[DFT (PBEsol)] Al2 Mn1 Pb2 Re1 (space group #115) (remark: another spin order may be lower): total magnetic moment = 2.77 μB/formula unit
[DFT (PBE)] Au3 Ba1 Ca2 (space group #63): total magnetic moment per formula unit = 0.00 μB
[r2SCAN+U] Cu1 Ge1 Mn1 O4 (space group #62): net moment per formula unit = 0.00 μB
[r2SCANh] K1 O6 Ta1 Te1 (space group #74): net magnetic moment = 0.00 μB per formula unit
[r2SCAN+rVV10] As1 Cd1 S3 (space group #12): net magnetic moment = 0.00 μB/formula unit
[TASK] PbFe2I6 (space group C2/m) (remark: another spin order may be lower): total spin moment per formula unit = 8.00 μB
[r2SCAN+U] O29 V12 (space group #12) (remark: the magnetic order is undecided): net moment = 2.00 μB/formula unit
[HSEsol] Ag7 Br48 Cs16 Nd8 Sr1 (space group #225) (remark: 4f moments left out): net magnetisation per formula unit = 0.00 Bohr magnetons
[r2SCAN+rVV10] Cs1 Ga1 Hg2 S4 (space group #121): total magnetic moment = 0.00 μB per formula unit
[HSE03] Co8 Ni1 Rh1 (space group #83) (remark: another spin order may be lower): magnetic moment per formula unit = 17.58 μB
[DFT (r2SCAN)] Al2 Y2 Zn15 (space group #166): net magnetic moment = 0.00 μB/formula unit
[HSE06+D3] Cl6 In1 Mg2 Na1 (space group #11): net moment per formula unit = 0.00 μB
[PBE+U] O4 Re1 V1 (space group #63): net magnetisation per formula unit = 0.01 Bohr magnetons
[DFT (r2SCAN)] Pb3Ti4SnW4O24 (space group P1): total magnetic moment = 0.00 μB per formula unit
[DFT (r2SCAN)] Al1 B2 O6 Y1 (space group #15): total magnetic moment = 0.00 μB per formula unit
[DFT (r2SCAN)] Ca1 Fe1 O1 S1 (space group #186): magnetic moment per formula unit = 0.00 μB